NiAlBO4 (space group Pnma); r2SCAN+U; shear modulus: 123 GPa; Young's modulus: 308 GPa
Ge3W5 (space group I4/mcm, no. 140); r2SCAN; shear modulus: 97 GPa; Young's modulus: 259 GPa
ZnAlON (space group P3m1); r2SCAN; shear modulus: 86 GPa; Young's modulus: 222 GPa
InNb2Ru3 (space group P4/mmm, no. 123); r2SCAN; shear modulus: 76.4 GPa; Young's modulus: 205 GPa; Poisson ratio: 0.34; density: 10.4 g/cm³; hydrostatic bulk modulus: 215 GPa; universal anisotropy index: 0.54
KOs2O6 (space group P-1); r2SCAN+rVV10; shear modulus: 63 GPa; Young's modulus: 157 GPa
CGeMn3 (space group I4/mcm, no. 140); r2SCAN; shear modulus: 92 GPa; Young's modulus: 227 GPa
Co2Pd3Zn4 (space group I4/mmm, no. 139); r2SCAN; shear modulus: 48 GPa; Young's modulus: 131 GPa
orthorhombic EuFeO3; r2SCAN+U; shear modulus: 83.2 GPa; Young's modulus: 217 GPa; Poisson ratio: 0.30; density: 7.31 g/cm³; hydrostatic bulk modulus: 183 GPa; universal anisotropy index: 0.16 [experiment: density = 7.333 g/cm³ (perovskite, from unit-cell volume)]
V4Ga5Al (space group P4/m); r2SCAN; shear modulus: 76.0 GPa; Young's modulus: 189 GPa; Poisson ratio: 0.24; density: 6.70 g/cm³; hydrostatic bulk modulus: 122 GPa; universal anisotropy index: 0.82
IrPdPt (space group P3m1, no. 156); r2SCAN; shear modulus: 102 GPa; Young's modulus: 273 GPa; Poisson ratio: 0.33; density: 18.5 g/cm³; hydrostatic bulk modulus: 275 GPa; universal anisotropy index: 0.40
La2Rh2Au3 (space group C2/m); r2SCAN; shear modulus: 28.0 GPa; Young's modulus: 77.0 GPa; Poisson ratio: 0.38; density: 12 g/cm³; hydrostatic bulk modulus: 103 GPa; universal anisotropy index: 0.71
BaO5PdSm2 (space group P4/mbm, no. 127); r2SCAN; shear modulus: 64.9 GPa; Young's modulus: 169 GPa; Poisson ratio: 0.30; density: 7.92 g/cm³; hydrostatic bulk modulus: 140 GPa; universal anisotropy index: 0.23
Hf5Rh3 (space group P4/mmm); r2SCAN; shear modulus: 58 GPa; Young's modulus: 156 GPa
As2GaInSZn (space group Cm, no. 8); r2SCAN; shear modulus: 35 GPa; Young's modulus: 90 GPa
As2LaP (space group Pm, no. 6); r2SCAN; shear modulus: 41.4 GPa; Young's modulus: 103 GPa; Poisson ratio: 0.24; density: 5.57 g/cm³; hydrostatic bulk modulus: 65.3 GPa; universal anisotropy index: 0.29
Ga2RhZn (space group Cmcm, no. 63); r2SCAN; shear modulus: 41.9 GPa; Young's modulus: 112 GPa; Poisson ratio: 0.34; density: 8.53 g/cm³; hydrostatic bulk modulus: 107 GPa; universal anisotropy index: 1.1
F4InMn (space group P-1, no. 2); r2SCAN+U; shear modulus: 26.1 GPa; Young's modulus: 71.6 GPa; Poisson ratio: 0.37; density: 5.35 g/cm³; hydrostatic bulk modulus: 88.5 GPa; universal anisotropy index: 3.1
CaCoGa4 (space group Pmma); r2SCAN; shear modulus: 51.9 GPa; Young's modulus: 128 GPa; Poisson ratio: 0.23; density: 6.16 g/cm³; hydrostatic bulk modulus: 79.5 GPa; universal anisotropy index: 0.33
Mn2FeTi3(PO4)6 (space group R3); r2SCAN+U; shear modulus: 55.2 GPa; Young's modulus: 145 GPa; Poisson ratio: 0.31; density: 3.27 g/cm³; hydrostatic bulk modulus: 128 GPa; universal anisotropy index: 0.09
Magnéli phase O9V5; r2SCAN+U; shear modulus: 92 GPa
Ba2NdCu3O6 (space group P4/mmm); r2SCAN; shear modulus: 46 GPa; Young's modulus: 121 GPa
AuSbSr (space group P6_3/mmc, no. 194); r2SCAN+rVV10; shear modulus: 32.8 GPa; Young's modulus: 82.6 GPa; Poisson ratio: 0.26; density: 8.13 g/cm³; hydrostatic bulk modulus: 51.7 GPa; universal anisotropy index: 0.58
GaSSc3 (space group Pnma, no. 62); r2SCAN; shear modulus: 50 GPa; Young's modulus: 125 GPa
LiSr8 (space group I4/mmm, no. 139); r2SCAN; shear modulus: 6 GPa; Young's modulus: 16 GPa